Simulation summary

When α-LiAlO2 [R-3m] is calculated with r2SCAN+D3(BJ)-ATM, the cell volume V (hexagonal axes) is 94.98 Å³ and the number of formula units Z is 3.
When monoclinic Hg4SiO4 [C2/c] is calculated with r2SCAN+rVV10, the volume of the unit cell (36 atoms) is 594.0 Å³.